formula  symmetry  theory  result
TaW2SnSe8  Pmm2, no. 25  PBE+D3(BJ)  conventional cell volume 261.2 Å³; number of formula units Z 1; volume per atom 21.76 Å³
CaMg6Y  P4/mmm, no. 123  r2SCAN  volume of the unit cell 209.6 Å³; number of formula units Z 1
Pb2ZrTiO6  Pmm2  PW91  unit-cell volume (10 atoms) 142.6 Å³; volume per atom 14.26 Å³
CoNiSi4  R-3m, no. 166  PW91  unit cell volume (hexagonal axes) 237.5 Å³; number of atoms in the cell 18; volume per atom 13.20 Å³